First-principles data

(10-10) trigonal Ga2LaRh2Sc surface [No. 164], outermost layer half a plane of LaSc, subsurface RhGa by r2SCAN → work function 2.3 eV
SrMg2Sb2 (10-11)/SnO2 (101), lattice match 2 by r2SCAN+rVV10 → work of separation 1.48 J/m², shortest distance across 1.99 Å, interface dipole -1.85 eV